{"compound": "Li5N3Ni3", "space_group": "P-62m", "method": "r2SCAN meta-GGA", "EFG V_zz (Ni) [×10²¹ V/m²]": -2.49, "EFG asymmetry parameter η at the Ni site": 0.11, "absolute value of the nuclear quadrupole coupling constant of nickel [MHz]": 9.75, "highest nuclear quadrupole resonance frequency of nickel [MHz]": 4.88, "EFG V_zz (N) [×10²¹ V/m²]": -4.10, "EFG asymmetry parameter η at the N site": 0.34}
{"compound": "MgRh5Sc6", "space_group": "Immm", "method": "r2SCAN meta-GGA", "EFG V_zz (Mg) [×10²¹ V/m²]": 0.36, "EFG asymmetry parameter η at the Mg site": 0.99, "absolute value of the nuclear quadrupole coupling constant of magnesium [MHz]": 1.73, "highest nuclear quadrupole resonance frequency of magnesium [MHz]": 0.459}
{"compound": "CuNi5Pt4", "space_group": "C2/m", "method": "r2SCAN meta-GGA", "EFG V_zz (Cu) [×10²¹ V/m²]": -0.60, "EFG asymmetry parameter η at the Cu site": 0.92, "absolute value of the nuclear quadrupole coupling constant of copper [MHz]": 3.17, "highest nuclear quadrupole resonance frequency of copper [MHz]": 1.79}
{"compound": "Sr2Au6SnSi", "space_group": "Pmmn", "method": "r2SCAN meta-GGA", "EFG V_zz (Sr) [×10²¹ V/m²]": -2.73, "EFG asymmetry parameter η at the Sr site": 0.03, "absolute value of the nuclear quadrupole coupling constant of strontium [MHz]": 20.1, "highest nuclear quadrupole resonance frequency of strontium [MHz]": 3.35, "EFG V_zz (Sn) [×10²¹ V/m²]": -5.14, "EFG asymmetry parameter η at the Sn site": 0.56}